First-principles data

With MACE-MPA-0 (machine-learned potential), we obtain for MgCr5Te8 (space group F-43m, No. 216) an aggregate compressional wave velocity VP of 3.698 km s⁻¹, a transverse acoustic velocity vT in polycrystalline form of 1.817 km s⁻¹ and a Debye temperature derived from elastic moduli of 199.8 K.
Calculations on Sn3O4 (space group P21/c, No. 14) with TASK yield a calculated difference between the minimum direct gap and the fundamental gap with the TASK functional of 0.23 eV.
With r²SCAN, we obtain for Zr4NiCuP2 (space group Pm) a bare plasma frequency ωpl of 3.15 eV, a root-mean-square Fermi velocity of 3.13 ×10⁵ m/s, a ρλ of 16.8 ×10⁻¹⁶ Ω m², a lowest Drude plasma frequency of 2.00 eV, an ωp,max of 4.42 eV and a ρ × λ (best axis) of 9.15 ×10⁻¹⁶ Ω m².
With r2SCAN+rVV10, we obtain for DyNpPo4 (space group Imm2) a Dy 5d orbital occupancy per atom of 2.0, an occupied Dy 5d band centre relative to EF of -2.22 eV, a Np 6d orbital occupancy per atom of 2.2, an occupied Np 6d band centre relative to EF of -2.74 eV, a Np 5f orbital occupancy per atom of 4.1 and an occupied Np 5f band centre relative to EF of -0.73 eV.
Calculations on Ba4CePu3O12 (space group Cm, No. 8) with r2SCAN+U yield a formation energy relative to the convex hull of 17 meV per atom and a density of 7.85 g/cm3.
Calculations on NbAuLi (space group Cmme, No. 67) (at 6 GPa) with PBEsol yield a lowest optical-branch frequency at the BZ center (negative for an imaginary mode) of 49.65 cm-1.
With HSE06, we obtain for Cs2SrZn2Se4 (space group C2/m, No. 12) a calculated Eg of 2.86 eV.
Calculations on Sr2CaAsCl3 (space group P4/mmm, No. 123) with r2SCAN+rVV10 yield an ab-plane effective electron mass of 0.56 m_e and a conduction-band effective mass along c of 0.49 m_e.